DFT results

IrSiSe (P2_1/c, #14)
functional: r2SCAN meta-GGA
volume of the conventional unit cell (Z = 4): 208.1 Å³
volume per atom: 17.34 Å³

HfGeSi2O8 (P222_1, #17)
functional: r2SCAN meta-GGA
cell volume: 247.8 Å³
number of atoms in the cell: 24
volume per atom: 10.33 Å³

GaScN2 (P3m1)
functional: SCAN
conventional cell volume: 51.62 Å³
number of atoms in the cell: 4
volume per atom: 12.90 Å³

SnGeTe3 (P-31m, #162)
functional: r2SCAN+rVV10
unit-cell volume: 318.5 Å³
number of formula units Z: 2

NdZnAsO (P4/nmm, #129)
functional: r2SCAN meta-GGA
unit-cell volume (8 atoms): 147.4 Å³

La2Pd (Fd-3m, #227)
functional: r2SCAN meta-GGA
cell volume (96 atoms): 2835 Å³

La3ScN2O3 (Cm, #8)
functional: MACE-MPA-0+D3(BJ) (machine-learned potential)
unit cell volume (18 atoms): 311.1 Å³
volume per atom: 17.28 Å³

Li2HgGeS2Te2 (C2, #5)
functional: HSE06 hybrid DFT
cell volume V (Z = 2): 409.6 Å³

Sc4ZrZn (P4/mmm)
functional: DFT (PBEsol)
cell volume V (6 atoms): 129.6 Å³

ordered MgSn0.5Si0.5O3 (Cc, #9)
functional: rigid-ion Morse (force field)
cell volume: 440.2 Å³
number of atoms in the cell: 40

La2P (I4_1/amd, #141)
functional: HSE06 hybrid DFT
volume of the unit cell (12 atoms): 409.1 Å³

Hf2TiNiSi4 (Pm, #6)
functional: PET-OMat-S (machine-learned potential)
conventional cell volume (8 atoms): 127.8 Å³
volume per atom: 15.98 Å³

ScInGaNiO6 (R3)
functional: r2SCAN meta-GGA
unit cell volume (hexagonal axes, Z = 3): 321.8 Å³
volume per atom: 10.73 Å³

NbGe2 (Fddd, #70)
functional: r2SCAN meta-GGA
cell volume (24 atoms): 391.7 Å³
volume per atom: 16.32 Å³

fcc Ni
functional: DFT (PBEsol)
unit cell volume: 41.46 Å³
number of atoms in the cell: 4
volume per atom: 10.37 Å³

CaMg2PdPt (Cmcm, #63)
functional: r2SCAN meta-GGA
unit cell volume: 412.1 Å³
number of formula units Z: 4